First-principles data

| Formula | Space group | Functional | Remark | E_mix (ref. BaAgP and BaLiP, both P63/mmc) [meV/atom] |
|---|---|---|---|---|
| AgLiBa2P2 | C2/m | AM05 | doubtful: it includes the strain energy of another functional's geometry | -0.328 |